Computed values

CdZn₃Se₄ [P4̄m2, tetragonal] / Stillinger-Weber (force field) / unit cell volume: 191.5 Å³ / number of formula units Z: 1 / volume per atom: 23.93 Å³
Rb₂AgIrF₆ [Fm3̄m, cubic] / r²SCAN / unit cell volume: 669.9 Å³ / number of atoms in the cell: 40
Zr4V4SiGe3 [I4mm] / PET-MAD-S 1.6 (machine-learned potential) / unit cell volume (24 atoms): 403.7 Å³ / volume per atom: 16.82 Å³
α′-Ag3In [Pm-3m] / LDA / unit cell volume (Z = 1): 68.86 Å³
LiGeP [P3m1, trigonal] / vdW-DF3-opt1 / unit cell volume: 56.22 Å³ / number of atoms in the cell: 3
MgSc₂Al [Fm3̄m, cubic] / PBEsol / unit cell volume (Z = 4): 324.2 Å³
In₂BNP₂ [Cm, monoclinic] / optPBE-vdW / unit cell volume: 212.1 Å³ / number of atoms in the cell: 12
Pt₃Ni₃Cd₂ [Pmmm, orthorhombic] / HSE06 / unit cell volume (8 atoms): 120.8 Å³
Si2N2ICl [Pc] / r2SCAN+rVV10 / unit cell volume: 236.5 Å³ / number of atoms in the cell: 12 / volume per atom: 19.71 Å³
AlB₂N₃ [P6̄m2, hexagonal] / rev-vdW-DF2 / unit cell volume (12 atoms): 128.0 Å³
Fr2KCdF6 [Fm-3m] / r²SCAN / unit cell volume: 823.2 Å³ / number of formula units Z: 4
K₃Li₂VF₉ [Amm2, orthorhombic] / PBE+U / unit cell volume: 452.1 Å³ / number of formula units Z: 2 / volume per atom: 15.07 Å³
D022 VNi₃ / MEAM (force field) / unit cell volume: 95.99 Å³ / number of atoms in the cell: 8 / volume per atom: 12.00 Å³
ZnSe [P4/nmm, tetragonal] / HSE06+D3 / unit cell volume: 83.80 Å³ / number of formula units Z: 2 / volume per atom: 20.95 Å³
Zn₄SSe₂Te [Amm2, orthorhombic] / Stillinger-Weber (force field) / unit cell volume: 377.5 Å³ / number of formula units Z: 2
Mo₂O₂Br₇Cl [P1, triclinic] / rVV10 / unit cell volume (12 atoms): 307.4 Å³
BeMg₃S₄ [I4̄2m, tetragonal] / PBEsol / unit cell volume (16 atoms): 323.2 Å³
Pr₅Ru₃Al₂ [I2₁3, cubic] / r²SCAN / unit cell volume (Z = 4): 976.4 Å³
TiVC₂ [R3m, rhombohedral] / PBEsol / unit cell volume (hexagonal axes): 114.1 Å³ / number of formula units Z: 3
Sr₂Se₃ [I4₁md, tetragonal] / HISS+SOC / unit cell volume (20 atoms): 565.5 Å³ / volume per atom: 28.28 Å³
Sr₂PbMgNb₂O₉ [P3̄m1, trigonal] / PBE / unit cell volume: 198.8 Å³ / number of atoms in the cell: 15
CoNi₂CuN [P4/mmm, tetragonal] / r²SCAN / unit cell volume (Z = 1): 51.25 Å³ / volume per atom: 10.25 Å³
Li₃SbSe₂S₂ [Fmm2, orthorhombic] / PET-OMat-S+D3(BJ) (machine-learned potential) / unit cell volume: 714.5 Å³ / number of formula units Z: 4
SnSiO₄ [I4̄, tetragonal] / MACE-MPA-0 (machine-learned potential) / unit cell volume: 223.2 Å³ / number of formula units Z: 2 / volume per atom: 18.60 Å³
AgCuSb [P4/nmm] / r2SCAN+SOC / unit cell volume (Z = 2): 113.0 Å³ / volume per atom: 18.84 Å³
rock-salt YN [Fm-3m] / HSE06 / unit cell volume (8 atoms): 116.4 Å³
Cu₂ZrSe₂S [C2/m, monoclinic] / r²SCAN / unit cell volume: 480.7 Å³ / number of atoms in the cell: 24
BaSrTi₂O₆ [Cm, monoclinic] / MACE-MPA-0 (machine-learned potential) / unit cell volume (20 atoms): 258.0 Å³
Ru₄CoAl₅ [P4/mmm, tetragonal] / PBEsol / unit cell volume: 128.4 Å³ / number of atoms in the cell: 10 / volume per atom: 12.84 Å³
Be₂ZnCd₃SSe₅ [P3m1, trigonal] / PET-OMAD-S (machine-learned potential) / unit cell volume: 272.0 Å³ / number of formula units Z: 1
HfTiTe₆ [Pm, monoclinic] / r2SCAN+D3(BJ)-ATM / unit cell volume: 227.1 Å³ / number of atoms in the cell: 8
diamond cubic Si / r²SCAN / unit cell volume: 161.0 Å³ / number of atoms in the cell: 8 / volume per atom: 20.12 Å³